HoNi2B2C (I4/mmm) was studied in DFT (r2SCAN), where its 5d-projected local density of states at the Fermi level per eV per holmium atom equals 0.55, its 3d-projected local density of states at the Fermi level per eV per nickel atom equals 0.82, its 2p-projected local density of states at the Fermi level per eV per boron atom equals 0.26 and its 2p-projected local density of states at the Fermi level per eV per carbon atom equals 0.10.

monoclinic HfRhZn11 (C2/m) was studied in DFT (r2SCAN), where its 5d-projected local density of states at the Fermi level per eV per hafnium atom equals 1.23, its 4d-projected local density of states at the Fermi level per eV per rhodium atom equals 0.57 and its 3d-projected local density of states at the Fermi level per eV per zinc atom equals 0.009.

tetragonal Co9MnV2 (P4/mmm) was studied in DFT (r2SCAN), where its 3d-projected local density of states at the Fermi level per eV per vanadium atom equals 0.50, its 3d-projected local density of states at the Fermi level per eV per manganese atom equals 0.39 and its 3d-projected local density of states at the Fermi level per eV per cobalt atom equals 0.89.

Mg3Ni4Al (P4/mmm) was studied in DFT (r2SCAN), where its 3d-projected local density of states at the Fermi level per eV per nickel atom equals 0.43 and its 3p-projected local density of states at the Fermi level per eV per aluminum atom equals 0.30.

tetragonal AgMg2Rh2Zn5 (P4/mbm) was studied in DFT (r2SCAN), where its 4d-projected local density of states at the Fermi level per eV per rhodium atom equals 0.37, its 4d-projected local density of states at the Fermi level per eV per silver atom equals 0.035 and its 3d-projected local density of states at the Fermi level per eV per zinc atom equals 0.007.

Within DFT (r2SCAN), orthorhombic CaGaLaPt (Amm2) is found to have a 3d-projected local density of states at the Fermi level per eV per calcium atom of 0.42, a 5d-projected local density of states at the Fermi level per eV per lanthanum atom of 0.86, a 4f-projected local density of states at the Fermi level per eV per lanthanum atom of 0.12, a 5d-projected local density of states at the Fermi level per eV per platinum atom of 0.20, a 4s-projected local density of states at the Fermi level per eV per gallium atom of 0.024 and a 4p-projected local density of states at the Fermi level per eV per gallium atom of 0.94.

Within DFT (r2SCAN), cubic LaMg3 (Fm-3m) is found to have a 5d-projected local density of states at the Fermi level per eV per lanthanum atom of 1.02 and a 4f-projected local density of states at the Fermi level per eV per lanthanum atom of 0.12.

rhombohedral Hf3N8TaTi4 (R-3m) was studied in DFT (r2SCAN), where its 5d-projected local density of states at the Fermi level per eV per hafnium atom equals 0.31, its 3d-projected local density of states at the Fermi level per eV per titanium atom equals 0.93, its 5d-projected local density of states at the Fermi level per eV per tantalum atom equals 0.60 and its 2p-projected local density of states at the Fermi level per eV per nitrogen atom equals 0.11.